crystal  symmetry  case  functional  remark  result
HfO2  Pca21  vacancy on the Hf sublattice (VHf)  HSE06  v_Hf(-4) may not be converged; v_Hf can rearrange into a lower defect  total spin moment for q = -4 0 μ_B
2H-WS2  P63/mmc  Re on W's site next to a vacancy of S  HSE06  -  total spin moment for q = +1 0 μ_B; total spin moment for q = 0 1 μ_B; total spin moment for q = -1 0 μ_B
ordered Hf0.5Zr0.5O2  Pc  F replacing O next to Ga replacing Hf (FO–GaHf), chemically ordered alloy  HSE06  the host may rearrange around F_O–Ga_Hf(-2)  total spin moment for q = -2 0 μ_B
beta-Ga2O3  -  Al replacing Ga next to Li replacing Ga (AlGa–LiGa)  HSE06  -  total spin moment for q = 0 2 μ_B; total spin moment for q = -1 1 μ_B; total spin moment for q = -2 0 μ_B
wurtzite GaN  P63mc  Cd on Ga's site next to Li on Ga's site  HSE06  -  total spin moment for q = -2 1 μ_B; total spin moment for q = -3 0 μ_B
zinc-blende ZnSe  F-43m  Al on Zn's site  HSE06  -  total spin moment for q = +1 0 μ_B
cubic CdTe  -  Ag replacing Cd next to P replacing Te (AgCd–PTe)  HSE06  the host may rearrange around Ag_Cd–P_Te(0)  total spin moment for q = 0 0 μ_B
diamond-cubic Ge  Fd-3m  C on Ge's site next to a vacancy of Ge  HSE06  another spin is within 0.1 eV  total spin moment for q = 0 0 μ_B; total spin moment for q = -1 1 μ_B
monoclinic ZrO2  -  Ti replacing Zr next to an O interstitial (Ti_Zr–O_i)  HSE06  -  total spin moment for q = +2 0 μ_B; total spin moment for q = +1 1 μ_B; total spin moment for q = 0 0 μ_B; total spin moment for q = -2 0 μ_B
rhombohedral perovskite LaAlO3  -  aluminum–oxygen divacancy (VAl–VO)  HSE06  a level of v_Al–v_O may be missing  total spin moment for q = -1 0 μ_B; total spin moment for q = -2 1 μ_B; total spin moment for q = -3 0 μ_B
diamond cubic Si  Fd-3m  Sb on Si's site next to interstitial Ni  HSE06  -  total spin moment for q = +1 0 μ_B
alpha-BeO  -  Li replacing Be next to a vacancy on the Be sublattice (LiBe–VBe)  HSE06  Li_Be–v_Be(+1) can rearrange into a lower defect; Li_Be–v_Be can rearrange into a lower defect; another spin is within 0.1 eV  total spin moment for q = +1 4 μ_B